{"formula": "amorphous La–Si–O (18.2 at.% La, 18.2 at.% Si and 63.6 at.% O)", "case": "C substituting for Si (C_Si), mean value for the sites sampled", "xc": "r2SCAN", "remark": "the same calculation in HSE06 failed its lab check; a learned potential made the glass", "(+1/0) thermodynamic transition level above the valence band edge [eV]": 0.33, "(0/-1) thermodynamic transition level above the valence band edge [eV]": 4.06, "(-1/-2) thermodynamic transition level above the valence band edge [eV]": 2.39, "(0/-2) thermodynamic transition level above the valence band edge [eV]": 3.22}